## AuCuIn2Te4 [Fmm2]
PET-OMAD-S+D3(BJ) (machine-learned potential) results
cell volume (32 atoms): 962.7 Å³

## MoNbS2Se2 [Amm2, No. 38]
GFN1-xTB (tight binding) results
remark: doubtful: it relaxed to a cell whose proportions differ from the given one's by over 8%
cell volume: 211.4 Å³
number of formula units Z: 2

## SbP [P-1]
rVV10 results
cell volume (Z = 2): 107.2 Å³
volume per atom: 26.79 Å³

## Sr2IrGaO6 [C2/m, No. 12]
r²SCAN results
cell volume (Z = 2): 240.9 Å³

## AuTeI [P2_1/c, No. 14]
HSEsol results
cell volume: 399.2 Å³
number of atoms in the cell: 12

## Sn2CGe [P3m1]
PBE results
cell volume: 173.4 Å³
number of atoms in the cell: 8

## Sr2GaTaO6 [P4/mcc, No. 124]
PBEsol results
cell volume: 246.0 Å³
number of atoms in the cell: 20

## Li2SiO3 [Cmc21]
r²SCAN results
cell volume: 234.2 Å³
number of formula units Z: 4